{"formula": "Ca7Ti8SnO24", "sg": "I-4m2", "xc": "HSE", "unit cell volume [Å³]": 896.8, "number of formula units Z": 2, "volume per atom [Å³]": 11.21}
{"formula": "HfZr3O8", "sg": "P-4m2", "xc": "r²SCAN", "cell volume (12 atoms) [Å³]": 135.0, "volume per atom [Å³]": 11.25}
{"formula": "ordered PtGe0.5Si0.5", "sg": "Cm", "xc": "WC", "unit cell volume (8 atoms) [Å³]": 134.4}
{"formula": "Pd6Au5In", "sg": "Immm", "xc": "r²SCAN", "volume of the unit cell [Å³]": 392.6, "number of formula units Z": 2}
{"formula": "PtCuZn4", "sg": "C2/m", "xc": "BEEF-vdW", "conventional cell volume [Å³]": 173.9, "number of atoms in the cell": 12, "volume per atom [Å³]": 14.49}
{"formula": "rock-salt boron phosphide", "xc": "GFN1-xTB (tight binding)", "unit-cell volume (8 atoms) [Å³]": 84.62}
{"formula": "Ba13In14OSe12", "sg": "Cm", "xc": "r²SCAN+rVV10", "conventional cell volume (Z = 4) [Å³]": 5174}
{"formula": "BaAu3Bi", "sg": "C2/m", "xc": "r²SCAN+rVV10", "unit cell volume [Å³]": 518.2, "number of formula units Z": 4}
{"formula": "Si2GeSn", "sg": "Fmm2", "xc": "OFR2", "cell volume V [Å³]": 402.7, "number of formula units Z": 4}
{"formula": "CoTiAl6", "sg": "P-6m2", "xc": "EAM (force field)", "remark": "doubtful: it relaxed to a cell whose proportions differ from the given one's by over 8%", "cell volume V (8 atoms) [Å³]": 145.6}
{"formula": "K2BiCl5", "sg": "Pnma", "xc": "HSEsol", "volume of the conventional unit cell [Å³]": 864.3, "number of formula units Z": 4}
{"formula": "Cs2Sm4O7", "sg": "R32", "xc": "r²SCAN", "volume of the conventional unit cell (hexagonal axes) [Å³]": 1070, "number of atoms in the cell": 39}
{"formula": "FrFeCl3", "sg": "C2/c", "xc": "r²SCAN+U+rVV10", "cell volume (20 atoms) [Å³]": 556.2}
{"formula": "IrPd", "sg": "P4/mmm", "xc": "PW91", "unit cell volume [Å³]": 29.49, "number of atoms in the cell": 2, "volume per atom [Å³]": 14.74}
{"formula": "cristobalite-type boron arsenate", "xc": "DFT-LDA", "cell volume V [Å³]": 132.7, "number of atoms in the cell": 12}
{"formula": "ZrTi2VO8", "sg": "Cmm2", "xc": "PET-OMat-S (machine-learned potential)", "unit cell volume [Å³]": 268.8, "number of atoms in the cell": 24}
{"formula": "RaBaWO5", "sg": "Pnma", "xc": "r²SCAN", "unit cell volume [Å³]": 508.2, "number of formula units Z": 4}
{"formula": "NaZn2Al2", "sg": "I4/mmm", "xc": "DFT-LDA", "conventional cell volume [Å³]": 181.4, "number of formula units Z": 2, "volume per atom [Å³]": 18.14}
{"formula": "ZnGeAl", "sg": "P4mm", "xc": "PET-MAD-S 1.6 (machine-learned potential)", "unit cell volume (Z = 1) [Å³]": 52.39}
{"formula": "ScBi2AlO6", "sg": "R3", "xc": "GGA-PBEsol", "volume of the unit cell (hexagonal axes, 30 atoms) [Å³]": 367.2}
{"formula": "FrPdO2", "sg": "Cmcm", "xc": "PET-MAD-S 1.6 (machine-learned potential)", "unit cell volume [Å³]": 396.3, "number of formula units Z": 4}
{"formula": "Zn5IrPd10", "sg": "Immm", "xc": "GGA-PBEsol", "unit cell volume (Z = 2) [Å³]": 452.1}
{"formula": "CdSb2PbO6", "sg": "R3", "xc": "r²SCAN", "unit-cell volume (hexagonal axes, 30 atoms) [Å³]": 498.2, "volume per atom [Å³]": 16.61}
{"formula": "FeV2S4", "sg": "C2/m", "xc": "DFT-LDA", "cell volume V [Å³]": 187.0, "number of atoms in the cell": 14}